Within r2SCAN+U, YFeF$_{5}$ [C2/c, No. 15] is found to have an elastic tensor component C$_{44}$ of 34.4 GPa, an elastic tensor component C$_{55}$ of 62.9 GPa, an elastic tensor component C$_{66}$ of 18.3 GPa, an elastic tensor component C$_{15}$ of 68.8 GPa, an elastic tensor component C$_{25}$ of -20.4 GPa and an elastic tensor component C$_{35}$ of -18.4 GPa.
Within DFT (r2SCAN), Li$_{4}$Y$_{3}$PuSe$_{8}$ [R$\bar{3}$m, No. 166] is found to have a NN Li–Se separation of 2.83 Å, a NN Y–Se separation of 2.86 Å and a NN Pu–Se separation of 2.91 Å.
V on Zn's site in BaZn3V2O8(OH)2 [R-3m] was studied in hybrid DFT (HSE06) (remark: By its imaginary polar vibration the perfect crystal would distort at 0 K, and these numbers are for the undistorted form), where its (1−/0) CTL above the VBM equals 4.01 eV and its (1−/0) CTL below the CBM equals 0.64 eV.
magnesium zirconate [R3c, No. 161] (600 K) was studied in DFT (r2SCAN), where its frequency ω at which the normalized cumulative κ$_{L}$ of 100 nm grains reaches 50% equals 101 cm-1 and its frequency ω at which the normalized cumulative κ$_{L}$ of 100 nm grains reaches 90% equals 312 cm-1.
CsZnMoF6 [Imma] was studied in r2SCAN+U, where its 2p orbital population per F atom (occupied states) equals 5.7 and its DOS-weighted average of E − E$_{VBM}$ over occupied F 2p states equals -4.43 eV.
a V$_{4}$SiSb$_{2}$(100) slab [I4/mcm, No. 140] (outermost layer half a layer of Sb, subsurface V, half a layer of Sb and V) was studied in DFT (r2SCAN), where its WF equals 4.8 eV.
Within r2SCAN+U, Ag$_{2}$NpO$_{4}$ [C2/m, No. 12] is found to have a 2p orbital population per O atom (occupied states) of 4.6 and a DOS-weighted average of E − E$_{VBM}$ over occupied O 2p states of -3.24 eV.
Sr$_{3}$MoO$_{6}$ [P2$_{1}$/c, No. 14] was studied in DFT (r2SCAN), where its highest polar LO phonon frequency equals 707 cm-1.
Within MS2, LaSbS$_{2}$Br$_{2}$ [P2$_{1}$/c, No. 14] is found to have a formation enthalpy of -1.4 eV atom⁻¹.
a CrTi$_{2}$S$_{6}$(10$\bar{1}$) slab [C2/m, No. 12] (outermost layer S, subsurface S, Ti and S) was studied in r2SCAN+rVV10, where its mean in-plane tensile surface stress equals -0.3 N/m.
AlN [F-43m] was studied in r2SCANh, where its calculated electronic band gap equals 4.6 eV. Measurements on it find a band gap of 5.34 eV (zincblende).
Within DFT (r2SCAN), Sr$_{2}$Ag$_{5}$In$_{4}$ [Fmmm, No. 69] is found to have an imaginary dielectric function ε$_{2}$ (interband only) at 3 eV of 9.0 and an imaginary dielectric function ε$_{2}$ (interband only) at 5 eV of 3.0.
IrSeCl [P3m1, No. 156] was studied in r2SCAN shifted to the HSE06 gap+SOC, where its ordinary index n$_{o}$ at 589 nm (E ⊥ c) equals 3.41 and its real part of the refractive index for E ∥ c at 589 nm equals 2.82.
C on P's site in BaMg2P2 [P-3m1] (in the growth that favours it most) was studied in r2SCAN+rVV10 with HSE06 band edges, where its formation energy with the Fermi level at midgap equals 2.39 eV.
Within r2SCAN+rVV10, cubic LuPd(111)/cubic Au(111), coincidence cell 2 is found to have an interfacial work of separation of 3.04 J m⁻², a smallest cross-interface atomic separation of 2.75 Å and a ΔΦ (LuPd relative to Au) of -2.39 eV.
Within DFT (r2SCAN), CaC2-type barium peroxide is found to have a frequency of the highest phonon mode of 912 cm-1, a mean phonon frequency of 251 cm-1, a Debye temperature from the mean lattice vibrational frequency of 481 K, a largest gap in the phonon spectrum of 552 cm-1, a phonon zero-point energy E$_{ZP}$ of 46.6 meV/atom and a specific heat at constant volume at 298 K of 0.381 kJ/(kg K).
an Y$_{5}$Sb$_{4}$Se(103) slab [Immm, No. 71] was studied in r2SCAN+rVV10, where its WF equals 3.7 eV.
BaFe$_{4}$O$_{7}$ [P6$_{3}$/m, No. 176] (300 K) was studied in r2SCAN+U, where its cubic-to-harmonic force ratio in percent at classical thermal displacements equals 18, its percentage contribution of four-phonon processes to the scattering of heat-carrying phonons equals 8 and its percentage contribution of tunneling to thermal conductivity equals 10.
Within DFT (r2SCAN), Rb2KPuF6 [C2/m] is found to have a Pu-projected spin moment magnitude from a calculation with spin-orbit coupling of 4.22 Bohr magnetons and a net spin moment μ$_{S}$ from a spin-orbit calculation of 4.86 μB per formula unit.
FrGeAt3 [R3m] was studied in r2SCAN+rVV10 shifted to the HSE06 gap, where its ordinary index n$_{o}$ at 589 nm (E ⊥ c) equals 3.56 and its real part of the refractive index for E ∥ c at 589 nm equals 2.93.
Na3MnH7 [Fmm2] was studied in DFT (r2SCAN), where its VB1–VB2 splitting in the spin channel of the VBM equals 0.72 eV.
La$_{2}$ZnTi$_{3}$O$_{10}$ [I$\bar{4}$m2, No. 119] was studied in hybrid DFT (HSE06), where its calculated electronic band gap equals 3.7 eV.
ZrCu$_{2}$Sn$_{2}$ [I4/mmm, No. 139] was studied in hybrid DFT (HSE06), where its frequency of the lowest Γ-point optical mode (negative values denote imaginary frequencies) equals 46.33 cm-1.
Within r2SCAN+rVV10, Sr$_{4}$AuBi$_{2}$Sb$_{2}$ [C2/m, No. 12] is found to have an imaginary dielectric function ε$_{2}$ (interband only) at 0.5 eV of 0.32, an imaginary dielectric function ε$_{2}$ (interband only) at 0.75 eV of 2.5, an imaginary dielectric function ε$_{2}$ (interband only) at 1 eV of 3.5, an imaginary dielectric function ε$_{2}$ (interband only) at 1.25 eV of 4.3, an imaginary dielectric function ε$_{2}$ (interband only) at 1.5 eV of 6.7 and an imaginary dielectric function ε$_{2}$ (interband only) at 2 eV of 14.
a silver tetrathiophosphate(110) slab [Pmn2$_{1}$, No. 31] (outermost layer Ag, subsurface AgS$_{2}$) was studied in DFT (r2SCAN), where its γ$_{surf}$ equals 0.2 J m⁻².
Within DFT (r2SCAN), Sc$_{4}$ZrN$_{5}$ [I4/mmm, No. 139] (slab: large) is found to have a r²SCAN ΔE$_{ads}$(H) of 0.00 eV.
La4SiBiSe2 [P2/m] was studied in r2SCAN+rVV10, where its electronic density of states at the Fermi level N(E$_{F}$) equals 0.30 per eV per atom.
Within DFT-PBEsol, a (100) film of TiFePt2 (about 8 Å thick ({110} on the underlying tetragonal axes)) (remark: doubtful) is found to have a cell parameter a of 3.836 Å, a b-axis length of 7.621 Å, an average distance from each atom to its closest neighbor of 2.628 Å and a z$_{max}$ − z$_{min}$ of the atomic positions of 5.803 Å.
Within r2SCAN+rVV10, the (110) surface of chalcopyrite LiGaTe2 [I-42d] is found to have a surface electron affinity E$_{ea}$ calculated with a semilocal XC functional of 3.66 eV and a surface ionization potential (semilocal DFT) of 5.61 eV.
Ta$_{5}$Ga$_{2}$Sn [Fmmm, No. 69] was studied in DFT (r2SCAN), where its ⟨V$_{Bader}$⟩(Ta) equals 16.9 Å3, its ⟨V$_{Bader}$⟩(Ga) equals 16.5 Å3 and its ⟨V$_{Bader}$⟩(Sn) equals 21.5 Å3.
Mg$_{3}$Te$_{2}$Se [Cc, No. 9] was studied in hybrid DFT (HSE06), where its calculated E$_{g}$ (direct) equals 3.15 eV.
Within r2SCAN+D4, alpha-spodumene (LiAlSi$_{2}$O$_{6}$) is found to have an aggregate shear modulus of 86.8 GPa, an E (polycrystalline average) of 218 GPa, an effective isotropic Poisson ratio of 0.257, a C11 of 234 GPa, a C12 of 99.6 GPa and a C13 of 108 GPa. Experimentally, it has a shear modulus of 72 GPa (spodumene, single crystal, 298 K, isotropic aggregate value) and a Poisson's ratio of 0.26 (spodumene, isotropic Voigt-Reuss-Hill average from single-crystal elastic constants). Experimentally, LiAlSi2O6 (keatite type, P41212) has a Young's modulus of 118 GPa (ceramic).